Calculated properties

crystal, symmetry, functional, convex hull distance ΔE_hull [meV per atom], cohesive energy E_c [eV atom⁻¹], calculated density [g/cm³], formation energy with SOC [eV atom⁻¹]
RbNa2TaSe4, "I-42m, #121", r2SCAN+rVV10, 23, 3.98, 4.22, -1.201